Q: What does r²SCAN give for Sr2Ag2Zn15 (space group R-3m)?
A: The Re(ε) at 633 nm is -13 and the imaginary relative permittivity (2nk) at 633 nm is 22.

Task: estimate the r²SCAN result for V3CoN (space group Cmcm).
Answer: d ln M/d ln V 2.11 and K 237 GPa

Q: What does r²SCAN give for La2Au2Zn (space group C2/m)?
A: The Vzz(Zn) is 5.27 ×10²¹ V/m², the (Vxx − Vyy)/Vzz at the Zn site is 0.48, the magnitude of the Zn quadrupole coupling constant is 15.6 MHz and the max. NQR freq. (Zn) is 4.48 MHz.

Q: What does HSE06, intrinsic part, bands filled at 300 K give for Fe2Al9 (space group P21/c) (remark: without its moments)?
A: The spin Hall conductivity (HSE06) is 43 ħ/e S/cm and the unconventional spin Hall conductivity (HSE06, spin polarisation along the spin flow) is 84 ħ/e S/cm.